Calculated properties

## LaBiOTe2 (space group P4/nmm)
r2SCAN+rVV10 results
E_vac − E_CBM (monolayer): 4.52 eV
geometric thickness of one layer (without vdW radii): 13.06 Å
relaxation strain of the exfoliated layer: -0.6 %
repeat distance per layer in the bulk: 15.83 Å
minimum interlayer atom–atom distance: 3.68 Å